DFT results

crystal & symmetry & functional & remark & result \\
\hline
In2PF & P4/nmm & PBEsol & - & conventional cell volume (Z = 2) 165.9 Å³ \\
PdMn & P4/mmm & PET-OMat-S (machine-learned potential) & doubtful: it relaxed to a cell whose proportions differ from the given one's by over 8% & unit-cell volume (Z = 1) 30.36 Å³ \\
BaSr3 & Fm-3m & PBE & - & volume of the conventional unit cell 900.3 Å³; number of formula units Z 4 \\
Sc2SbS & R-3m & PET-OMat-S (machine-learned potential) & - & conventional cell volume (hexagonal axes) 256.4 Å³; number of atoms in the cell 12 \\
Ta$_3$Ru$_8$Al & R3m & PBEsol & - & unit cell volume (hexagonal axes) 540.2 Å³; number of formula units Z 3 \\
NaBeP & P4/nmm & r2SCAN & - & unit-cell volume 94.20 Å³; number of atoms in the cell 6 \\
Mo$_6$CuPt & Pm-3 & PBEsol & - & unit-cell volume (Z = 1) 118.1 Å³ \\
GaTiTaO$_6$ & P4$_2$nm & PBEsol & - & unit cell volume 193.3 Å³; number of atoms in the cell 18; volume per atom 10.74 Å³ \\
MgZnSiO$_4$ & I2$_1$2$_1$2$_1$ & MACE-MPA-0 (machine-learned potential) & - & unit cell volume 330.3 Å³; number of atoms in the cell 28 \\
Co$_2$Pt & I4$_1$/amd & MEAM (force field) & - & unit-cell volume 308.8 Å³; number of atoms in the cell 24 \\
Gd$_3$MgRu$_2$ & P4/mmm & r2SCAN & - & unit-cell volume (Z = 1) 138.3 Å³; volume per atom 23.05 Å³ \\
Rh$_2$Si$_3$Bi & P-3m1 & r2SCAN & - & volume of the conventional unit cell (72 atoms) 1296 Å³; volume per atom 18.00 Å³ \\
MgZn$_3$S$_2$Se$_2$ & P3m1 & rSCAN & - & conventional cell volume 174.9 Å³; number of formula units Z 1; volume per atom 21.87 Å³ \\
Mo3Co & Pm-3n & r2SCAN+rVV10 & - & unit cell volume (8 atoms) 115.0 Å³ \\
MoO₇Sr₃Ti & #107 & PBE & - & unit-cell volume (Z = 2) 323.2 Å³ \\
BeCN$_2$ & I-42d & HSE06 & - & unit-cell volume (32 atoms) 302.8 Å³; volume per atom 9.461 Å³ \\
NbPbAs & P4/nmm & vdW-DF-C09 & - & volume of the conventional unit cell (6 atoms) 128.2 Å³ \\
ZnAl$_2$O$_4$ spinel & Fd-3m & r2SCAN & - & unit-cell volume 527.3 Å³; number of atoms in the cell 56 \\
SrBi$_2$Nb$_2$O$_9$ & Cmc2$_1$ & MS2 & - & conventional cell volume (Z = 4) 772.8 Å³; volume per atom 13.80 Å³ \\
CaNi$_2$As$_2$ & I4/mmm & MACE-MPA-0 (machine-learned potential) & - & unit cell volume 166.0 Å³; number of formula units Z 2; volume per atom 16.60 Å³ \\
Cd4Se2STe & Pmm2 & Stillinger-Weber (force field) & - & volume of the conventional unit cell 227.0 Å³; number of formula units Z 1 \\
MgZnSe$_2$ & P3m1 & PET-OMat-S (machine-learned potential) & - & conventional cell volume (4 atoms) 101.2 Å³ \\
NbZrAg & I4mm & PET-OMat-S (machine-learned potential) & - & unit-cell volume 116.9 Å³; number of formula units Z 2 \\
ZrTe$_2$ & C2/m & PET-MAD-S 1.6 (machine-learned potential) & - & unit-cell volume 330.3 Å³; number of atoms in the cell 12; volume per atom 27.52 Å³ \\